Computed values

Compound; Symmetry; System; lab value; Functional; Remark; Static dielectric constant
layered lithium cobalt oxide; -; under biaxial strain of +2% in the (0001) plane; -; GGA-PBE; doubtful; 19.1
HfO2 (hafnium oxide); P-3m1; -; HfO2 (phase not stated): static permittivity 24; PBE+D3(BJ); -; 18.1
K2MgH4; I4/mmm; under biaxial strain of +2.4% in the (001) plane; -; GGA-PBEsol; -; 8.5
InGaAlP3; P3m1; -; -; GGA-PBE; doubtful; 12.7
MgCdZnO3; P3m1; -; -; GGA-PBE; doubtful; 20.5
CdSnS2; R3m; -; -; PBE+D3(BJ); doubtful; 13.5
KLaS2 (potassium lanthanum sulfide); P63/mmc; -; -; r²SCAN+rVV10; -; 11.5
RbLuF4; Cmcm; -; -; r²SCAN; -; 6.5
NaLaOS; P4/nmm; -; -; r²SCAN+rVV10; -; 18.4
LiCuO2; P21/c; -; -; r²SCAN+rVV10; -; 16.3
SrMgH4; Cmc21; -; -; r²SCAN; -; 12.4
KCu3S2; C2/m; -; -; r²SCAN; -; 10.7
CsSnCl3; R3m; -; -; r²SCAN+rVV10; -; 30.7
LiAl(CN2)2; Pbcn; -; -; r²SCAN+D4; -; 9.7
SiO2 (silica); P3121; -; static permittivity 4.6 (quartz, 298 K, at 1 MHz); DFT-LDA; -; 4.7
ThIrSb; F-43m; -; -; r²SCAN; -; 28.1